Simulation summary

1. Co₂RhSe₄ in P1̄: r²SCAN computed band gap 0.0 eV
2. SrNi4Ge2 in I4/mcm: r²SCAN computed band gap 0.0 eV
3. Sc₂SbTe in R3̄m: HSE computed band gap 0.0 eV
4. RbPtAtO6 in P312: r²SCAN computed band gap 1.1 eV
5. Ag₃Mn₃VS₈ in R3̄m: HSE computed band gap 0.0 eV
6. NaLiCdO₂ in C2/m, +2.25% (001) biaxial strain, out-of-plane dimension fixed: evGW0@r²SCAN computed band gap 2.7 eV
7. ScAgSe2 in P-3m1: LAK computed band gap 1.2 eV
8. Zn₄Be₃H₄Te₅ in P4̄: G0W0 with spin-orbit coupling computed band gap 3.2 eV
9. ordered Ga₀.₅Al₀.₅N in P3m1: G0W0 with spin-orbit coupling computed band gap 4.7 eV
10. Sc₅Ag₄Zn in P4/mmm, (110) slab, 7.2 Å thick layer: HISS computed band gap 0.0 eV
11. Ta2W3, (001) film, about 8 Å thick ({100} on the underlying cubic axes): HSE computed band gap 0.0 eV
12. SnGe₂Te₃ in P3m1: HSE computed band gap 0.6 eV
13. Cu₂BiO₃ in P2₁/c: BEEF-vdW computed band gap 0.0 eV
14. HfCoSi in Pnma: r²SCAN computed band gap 0.0 eV
15. Zn₂GaSbN₄ in Pmn2₁: HSE computed band gap 1.8 eV
16. KErSnBr₆ in P312: HSE (remark: 4f levels left out) computed band gap 4.3 eV
17. SiB₂CP₂ in Cmc2₁: HSE06+D3 computed band gap 1.9 eV
18. CsTbCdSe₃ in Cmcm, structure from r2SCAN with the rVV10 vdW correction: LC-ωPBE (remark: 4f levels left out) computed band gap 7.7 eV [experiment: band gap = 2.67 eV (single crystal, (010) face)]
19. SrNi₂Ga₂ in I4/mmm, constrained to the SrNi₂Si₂ lattice: HSE computed band gap 0.0 eV
20. ordered MgS₀.₈Te₀.₂ in I4̄m2, (001) in-plane biaxial strain of -2%: LDA+SOC computed band gap 1.3 eV
21. Ti₃MoRu₃Co in P4mm, (100) in-plane biaxial strain of +3%: HSEsol computed band gap 0.0 eV
22. CsDyCdTe3 in Cmcm: HSEsol (remark: 4f levels left out) computed band gap 2.1 eV
23. Ti₄O₇ (tetratitanium heptoxide) in P1: HSE computed band gap 1.2 eV [experiment: Ti4O7 (phase not stated): optical gap = 0.25 eV (low-temperature phase, approximate, optical absorption onset)]
24. Co2PdPt in P4/nmm: r²SCAN computed band gap 0.0 eV